Computed values

formula; symmetry; method; S_vib(50 K) [J/(mol K)]; S_vib(100 K) [J/(mol K)]; S_vib(200 K) [J/(mol K)]; S_vib(298 K) [J/(mol K)]; S_vib(600 K) [J/(mol K)]; S_vib(1000 K) [J/(mol K)]
V2NbFrO8; P-3m1; r2SCAN+U; 48; 108; 214; 298; 474; 618
ScNiGa2; Cmcm; r²SCAN; 8.4; 36.4; 88.0; 124.4; 191.6; 242.0